Calculated properties

Task: estimate the DFT (PBEsol) result for Hf2TaCN2 (space group I4mm) (on the lattice of Hf2ZrCN2).
Answer: resistivity times mean free path, ρλ (along c) 24.91 10⁻¹⁶ Ω m²

Q: What does DFT (PBEsol) give for Ru$_{2}$Al$_{3}$ (space group #139)?
A: The resistivity times mean free path, ρλ (along c) is 30.20 10⁻¹⁶ Ω m².